Ag₃Au₃Ta₂Te₈ (R3m, no. 160), temperature: 300 by derived from AMSET without the carriers' screening of phonons (r²SCAN's bands fitted to HSE06's, with spin-orbit coupling), and from the phonons' Boltzmann equation (r²SCAN+rVV10) => peak p-type ZT at room temperature with the calculated lattice thermal conductivity 0.23